Simulation summary

Within r²SCAN+rVV10, monoclinic Cs1 Ga2 Li1 Se2 Te2 (space group C2/m) is found to have a net magnetisation per formula unit of 0.00 Bohr magnetons.
cubic Ge1 Pt1 Zr1 (space group F-43m) was studied in DFT-r2SCAN, where its total spin moment equals 0.00 μB/formula unit.
Within DFT-PBE, cubic Ba1 Bi1 Cr1 S6 Sr1 (space group F-43m) (remark: another spin order may be lower) is found to have a magnetic moment of 1.92 μB per formula unit.
trigonal O6 Ti2 W1 (space group P-31m) was studied in r²SCAN+U, where its total magnetic moment per formula unit equals 2.00 μB.
epsilon-Fe2N-type tungsten hemicarbide was studied in DFT-PBEsol, where its net moment equals 0.00 μB/formula unit.
monoclinic Cr1 F6 Ga1 In1 (space group C2) was studied in r²SCAN+rVV10, where its magnetic moment equals 4.00 μB/formula unit.
Within r²SCAN+rVV10, TiTaNb5Mo (space group R3m) is found to have a total spin moment of 0.00 μB/formula unit.
Within PBE+U, Li2Co2Ge2O7 (space group Ama2) is found to have a net moment of 0.00 μB/formula unit.
chalcopyrite BeSiP2 was studied in DFT-HSE06, where its total magnetic moment equals 0.00 μB per formula unit.
monoclinic Mn2 W1 (space group C2/m) was studied in DFT-r2SCAN (remark: doubtful; another spin order may be lower), where its magnetic moment equals 2.76 μB per formula unit.
Within DFT-r2SCAN, cubic Mg1 Pt2 Sb1 (space group Fm-3m) is found to have a magnetic moment of 0.00 μB per formula unit.
tetragonal Bi2 La1 Li1 (space group P4/nmm) was studied in r²SCAN+rVV10, where its total magnetic moment equals 0.00 μB per formula unit.
Within PBEsol+SOC, tetragonal Co2 Ni1 Ta1 (space group I-4m2) is found to have a total spin moment of 1.52 μB per formula unit.
Within r²SCAN+U, monoclinic Cl6 In1 Pu1 Rb2 (space group P2_1/c) is found to have a total magnetic moment of 5.0 μB/formula unit.
orthorhombic Ge5 Mn3 Zn2 (space group Cmcm) was studied in DFT-r2SCAN, where its total magnetic moment equals 0.01 μB per formula unit.
NiPtO2(OH)2 (space group Fdd2) was studied in DFT-r2SCAN, where its magnetic moment equals 0.00 μB/formula unit.
orthorhombic B4 Rh1 Sc1 (space group Cmmm) was studied in DFT-PBE, where its magnetic moment per formula unit equals 0.00 μB.
Within r²SCAN+rVV10, orthorhombic As4 K2 Zn5 (space group Cmcm) is found to have a magnetic moment per formula unit of 0.00 μB.
Within vdW-DF3-opt2, 1T-vanadium(IV) selenide is found to have a magnetic moment per formula unit of 0.56 μB.
Within r²SCAN+rVV10, cubic O6 Os2 Rb1 (space group Fd-3m) (remark: in its own antiferromagnetic order) is found to have a total spin moment of 0.00 μB/formula unit.
monoclinic F4 K1 Mo1 (space group C2/c) was studied in DFT-r2SCAN, where its total magnetic moment per formula unit equals 0.00 μB.
Within HISS, monoclinic Al2 Cu1 Pd1 Ti2 (space group C2/m) (remark: another spin order may be lower) is found to have a magnetic moment of 3.41 μB/formula unit.
Within MVS, Ba2RuCoO6 (space group Fm-3m) (remark: another spin order may be lower) is found to have a magnetic moment of 6.93 μB/formula unit.
Within PBE+rVV10L, VFeCoAl (space group F-43m) (remark: other calculations of this phase find no net moment) is found to have a magnetic moment of 0.95 μB per formula unit.